First-principles data

Hf1 O32 Se15 (space group #8) by HSE06+D3 => computed SOC-corrected band gap 4.76 eV, theoretical density 4.56 g/cc, energy above the lowest-energy combination of other phases 52 meV atom⁻¹
V3PtN (space group Pm-3m) by DFT (r2SCAN) => computed SOC-corrected band gap 0.00 eV
Ca1 Hf1 Ni2 (space group #123) by DFT (r2SCAN) => computed SOC-corrected band gap 0.00 eV
Hf1 Nb3 V8 (space group #156) by DFT (r2SCAN) => computed SOC-corrected band gap 0.00 eV